Simulation summary

* ordered Ta0.25Nb0.75C (space group Cmmm), dilute P impurity: r²SCAN heat of solution of P 1.50 eV, heat of solution of P at saturation 2.53 eV, change of volume by one atom of P 10.3 Å³